K$_{4}$MnF$_{6}$ (R$\bar{3}$c, no. 167) by HSE06 -> calculated band gap 4.94 eV
Ge$_{6}$NbTe$_{8}$ (R$\bar{3}$, no. 148) by MVS -> calculated band gap 0.00 eV